First-principles data

Dy4MoAl7 (space group F-43m) / r²SCAN (remark: 4f moments left out) / magnetic moment per formula unit: 0.00 μB
Ag2MnI6O18 (space group P3, trigonal) / r²SCAN (remark: another spin order may be lower) / magnetic moment per formula unit: 3.00 μB
CuScS2 (space group P3m1, trigonal) / r²SCAN / magnetic moment per formula unit: 0.00 μB
Sc3Zr6Ga2Ge6Te (space group Pmmn, orthorhombic) / r2SCAN+rVV10 / magnetic moment per formula unit: 0.00 μB
PdNi (space group P-6m2, hexagonal) / SCAN (remark: doubtful: the cells may be in different spin or electronic states, so their differences needn't come from the stated change) / magnetic moment per formula unit: 1.24 μB
Pd5CuIn2 (space group P4/mmm, tetragonal) / revTPSS / magnetic moment per formula unit: 0.00 μB
Rb2PtF6 (space group P-3m1, trigonal) / r²SCAN / magnetic moment per formula unit: 0.00 μB
Sc5ZrCo4 (space group Cm, monoclinic) / r²SCAN / magnetic moment per formula unit: 0.00 μB
BaCuO2 (space group P4/nmm, tetragonal) / PBEsol / magnetic moment per formula unit: 0.12 μB
NiCl3 (space group R-3c) / vdW-DF2 / magnetic moment per formula unit: 1.00 μB
WTi2VO8 (space group Pm, monoclinic) / r²SCAN (remark: another spin order may be lower) / magnetic moment per formula unit: 2.09 μB
Ti2RuNi2Ag5 (space group P4/mmm, tetragonal) / r²SCAN (remark: another spin order may be lower) / magnetic moment per formula unit: 4.43 μB
LiFeS2 (space group I222) / r²SCAN / magnetic moment per formula unit: 0.00 μB
Mg3Pd4P (space group P4/nmm, tetragonal) / r²SCAN / magnetic moment per formula unit: 0.00 μB
Pb2ReO4F3 (space group Cc, monoclinic) / r2SCAN+rVV10 / magnetic moment per formula unit: 0.00 μB
GeSi15C16 (space group P3m1) / r2SCAN+rVV10 / magnetic moment per formula unit: 0.00 μB
cubic ZrO2 / PBE / magnetic moment per formula unit: 0.00 μB
Ni11Zn2O13 (space group Immm, orthorhombic) / PBE+U (remark: other calculations of this phase find no net moment) / magnetic moment per formula unit: 2.00 μB
Mg2Al2Se5 (space group P-3m1, trigonal) / rev-vdW-DF2 / magnetic moment per formula unit: 0.00 μB
Ba2RuH6 (space group Fm-3m) / r²SCAN / magnetic moment per formula unit: 0.00 μB
Sn3IrF3 (space group R-3c, rhombohedral) / r²SCAN / magnetic moment per formula unit: 0.00 μB
CdGaCrF5 (space group Pmmm, orthorhombic) / r2SCAN+U / magnetic moment per formula unit: 0.00 μB
VFeB (space group P-62m, hexagonal) / revPBE (remark: doubtful; other calculations of this phase find no net moment) / magnetic moment per formula unit: 0.53 μB
HgTaSe2 (space group P-6m2, hexagonal) / r2SCAN+rVV10 / magnetic moment per formula unit: 0.00 μB
GaAl7 (space group P4/mmm, tetragonal) / r²SCAN / magnetic moment per formula unit: 0.00 μB
Ca3RuCu2 (space group P63/mcm) / r²SCAN / magnetic moment per formula unit: 0.00 μB
BaAc2Te2Se (space group Immm) / r2SCAN+rVV10 / magnetic moment per formula unit: 0.00 μB
ZrFe3Ge2 (space group Pmmn) / r²SCAN / magnetic moment per formula unit: 6.14 μB
CuFe2Si (space group Fm-3m, cubic) / r²SCAN (remark: another spin order may be lower) / magnetic moment per formula unit: 4.81 μB
YSc3O6 (space group P21/m, monoclinic) / r²SCAN / magnetic moment per formula unit: 0.00 μB
Ca2ScIn2GaO8 (space group Cm) / HSE06 / magnetic moment per formula unit: 0.00 μB
RuRhAl (space group Pmmm) / AM05 / magnetic moment per formula unit: 0.44 μB